DFT results

At the BEEF-vdW level, hexagonal Ba5Ca in P-62m, #189 shows a unit cell volume (6 atoms) of 352.2 Å³ and a volume per atom of 58.70 Å³.
According to r2SCAN, triclinic Sr2AgF6 in P-1, #2 has a cell volume V (9 atoms) of 139.9 Å³ and a volume per atom of 15.54 Å³.
According to MACE-MPA-0 (machine-learned potential), ScPtNiZn in F222 has a volume of the unit cell (16 atoms) of 240.8 Å³ and a volume per atom of 15.05 Å³.
At the PBE+D3(BJ) level, trigonal zirconium disulphide in P-3m1, #164 shows a unit-cell volume (3 atoms) of 65.38 Å³.
According to MACE-MPA-0 (machine-learned potential), Hf3TiC4 in Pm-3m has a unit-cell volume (8 atoms) of 97.04 Å³.
At the Stillinger-Weber (force field) level, tetragonal ordered CdS0.25Se0.75 in P-4m2, #115 shows a volume of the unit cell (8 atoms) of 215.6 Å³.
At the rVV10 level, monoclinic C6H8N8O8 in C2/m, #12 shows a unit cell volume (Z = 2) of 569.9 Å³.
According to HSE06, Rh10SnPb in C2/m has a unit cell volume of 351.3 Å³ and a number of formula units Z of 2.
At the PBEsol level, monoclinic PdAg in Pm, #6 shows a unit cell volume (Z = 3) of 92.86 Å³.
According to r2SCAN+rVV10, monoclinic ditin trisulfide in P21/m, #11 has a conventional cell volume (Z = 2) of 241.9 Å³ and a volume per atom of 24.19 Å³.
At the MACE-MPA-0 (machine-learned potential) level, hexagonal Mn3Sn in P63/mmc, #194 shows a unit cell volume (Z = 2) of 111.2 Å³.
According to PBEsol, rhombohedral Sc6TeO12 in R-3, #148 has a unit cell volume (hexagonal axes, 57 atoms) of 640.8 Å³.
According to SevenNet-l3i5 (machine-learned potential), orthorhombic RbAuS in Cmcm, #63 has a unit cell volume (Z = 4) of 387.8 Å³.
According to PET-OMat-S (machine-learned potential), monoclinic Fe3Pd in P2/m, #10 has a cell volume (4 atoms) of 51.52 Å³.
According to r2SCAN, tetragonal CsSn in I41/acd, #142 has a unit cell volume (64 atoms) of 3014 Å³.
At the r2SCAN level, hexagonal Y3RuAl3Si2 in P-62m, #189 shows a cell volume of 174.9 Å³ and a number of atoms in the cell of 9.
At the r2SCAN level, monoclinic TaNb3Pt in Cm, #8 shows a unit-cell volume (Z = 2) of 172.6 Å³.
At the r2SCAN level, YAu2Zn in Fm-3m shows a volume of the unit cell of 311.7 Å³ and a number of formula units Z of 4.
According to r2SCAN, Li2MgGeO4 in Imma has a cell volume V of 278.7 Å³ and a number of atoms in the cell of 32.
According to r2SCAN+rVV10, triclinic RbSCl3 in P-1, #2 has a unit-cell volume (10 atoms) of 292.1 Å³.
At the PBEsol level, GaAlAsSb in P3m1 shows a volume of the conventional unit cell of 103.9 Å³ and a number of atoms in the cell of 4.
At the PET-MAD-S 1.6 (machine-learned potential) level, monoclinic Pb3Se2Te in C2/c, #15 shows a cell volume (24 atoms) of 755.6 Å³ and a volume per atom of 31.48 Å³.
According to AM05, monoclinic PtPdGeSi in P21/m, #11 has a volume of the unit cell (8 atoms) of 123.8 Å³.
According to r2SCAN+rVV10, tetragonal Rb2PdI2Br4 in I4/mmm, #139 has a conventional cell volume (18 atoms) of 601.0 Å³ and a volume per atom of 33.39 Å³.